Simulation summary

Compound & Space group & Method & Remark & Result \\
\hline
NbWTe4 & Cm & LDA & - & cell volume V (Z = 2) 298.0 Å³; volume per atom 24.83 Å³ \\
orthorhombic CZGeS & Aem2 & PBEsol & - & conventional cell volume (32 atoms) 583.2 Å³ \\
orthorhombic MgY2Se4 & Fmm2 & PET-MAD-S 1.6+D3(BJ) (machine-learned potential) & doubtful: a label or description may not fit the structure that was computed & unit-cell volume 722.9 Å³; number of formula units Z 4; volume per atom 25.82 Å³ \\
orthorhombic Ga2Al2As3Sb & Fmm2 & LDA & - & unit cell volume 756.3 Å³; number of formula units Z 4 \\
Si5C2Ge3 & I-4m2 & PET-OMAD-S (machine-learned potential) & - & unit-cell volume 321.6 Å³; number of atoms in the cell 20 \\
cubic HoCdMnScO6 & F-43m & r2SCAN+U & - & unit cell volume (Z = 4) 453.6 Å³ \\
tetragonal V2Ni & I4/mcm & PET-OMat-S (machine-learned potential) & - & volume of the unit cell (Z = 4) 154.3 Å³ \\
tetragonal InAgO & P4/mmm & rev-vdW-DF2 & - & cell volume (Z = 1) 53.52 Å³ \\
RbAgPtF6 & P312 & r²SCAN & - & cell volume V (Z = 1) 173.6 Å³ \\
monoclinic Ta3Mo2WB6 & C2 & r²SCAN & - & unit cell volume (Z = 2) 258.1 Å³; volume per atom 10.75 Å³ \\
tetragonal ZrAuGe2 & P4/nmm & LDA & - & unit cell volume (Z = 2) 138.4 Å³ \\
orthorhombic CsTaS3 & Cmc21 & r2SCAN+rVV10 & - & cell volume V 557.2 Å³; number of atoms in the cell 20 \\
orthorhombic zirconium chloride & Fdd2 & r2SCAN+D4 & - & cell volume 1046 Å³; number of atoms in the cell 40 \\
orthorhombic Sc4Ag4Al3In & Imm2 & PET-OMat-S (machine-learned potential) & - & volume of the conventional unit cell 470.3 Å³; number of formula units Z 2; volume per atom 19.60 Å³ \\
hexagonal Hf5Sn3 & P63/mcm & PET-OMat (a learned potential that was trained on PBE), at its own relaxed structure and not DFT's & - & cell volume V (Z = 2) 353.4 Å³ \\
Ta2N & P-31m & r²SCAN & - & conventional cell volume 119.5 Å³; number of atoms in the cell 9 \\
rhombohedral B7N6P & R3m & GFN1-xTB (tight binding) & - & unit cell volume (hexagonal axes, Z = 3) 280.1 Å³ \\
diamond-cubic germanium & Fd-3m & r²SCAN & - & volume of the unit cell 182.6 Å³; number of atoms in the cell 8; volume per atom 22.82 Å³ \\
tetragonal manganese monotelluride & P4/nmm & r2SCAN+rVV10 & - & cell volume (Z = 2) 115.1 Å³ \\
TaCo2Al & P4/mmm & PET-OMat-S (machine-learned potential) & - & unit cell volume (4 atoms) 51.59 Å³ \\
RbNa2AgO2 & Pnnm & PBEsol & - & cell volume V 226.1 Å³; number of formula units Z 2 \\
cubic MgAuGa & F-43m & PBEsol & - & unit-cell volume (12 atoms) 236.1 Å³ \\
monoclinic Ca8Si17O36F12 & P2 & r²SCAN & - & volume of the unit cell 941.7 Å³; number of formula units Z 1 \\
trigonal Mg3ZnS4 & P3m1 & r²SCAN & - & unit cell volume 174.6 Å³; number of atoms in the cell 8 \\
tetragonal Mg5Zr3 & I4/mmm & r²SCAN & - & unit cell volume 354.2 Å³; number of atoms in the cell 16; volume per atom 22.14 Å³ \\
InGaNSb & P3m1 & PBEsol & - & volume of the unit cell 158.6 Å³; number of formula units Z 2 \\
rhombohedral molybdenum diboride & - & MACE-MPA-0 (machine-learned potential) & - & unit cell volume (hexagonal axes, Z = 6) 166.8 Å³ \\
monoclinic Rb2SrZn2S4 & C2/m & vdW-DF2 & - & cell volume V 514.7 Å³; number of formula units Z 2 \\
orthorhombic BiInTe & Pnma & HSEsol & - & unit-cell volume (Z = 4) 406.2 Å³ \\
trigonal MgSnH6 & P312 & HSE06 & - & volume of the conventional unit cell (8 atoms) 83.22 Å³; volume per atom 10.40 Å³ \\
MoCl4 & P-31m & r2SCAN+U+rVV10 & - & cell volume (Z = 6) 754.5 Å³ \\
double perovskite Sr2IrCuO6 & - & PBEsol & not the ground state & cell volume 241.6 Å³; number of atoms in the cell 20 \\